monoclinic InSr2TeO6 (P2_1/c) by r²SCAN → daylight through a 10 nm film 84 %, width of hyperbolic range 0.11 eV, mean interband ε2 from 800 to 2500 nm 0.01
rhombohedral CaSrN (R3m) by r2SCAN+rVV10 → daylight through a 10 nm film 64 %, width of hyperbolic range 0.92 eV, mean interband ε2 from 800 to 2500 nm 0.02
trigonal SnBa3Sb2O9 (P-3m1) by r²SCAN → daylight through a 10 nm film 89 %, width of hyperbolic range 0.00 eV, mean interband ε2 from 800 to 2500 nm 14
tetragonal AuNiMg2N (P4/mmm) by r²SCAN → daylight through a 10 nm film 24 %, width of hyperbolic range 0.00 eV, mean interband ε2 from 800 to 2500 nm 37